Simulation summary

Crystal; Space group; System; Functional; Electrons' deformation potential [eV]
Mo2O4Rb; P1; temperature: 900, bands: hse06, carriers: electrons, doping: 19; strained cells' levels (r²SCAN, without spin-orbit coupling); 1.4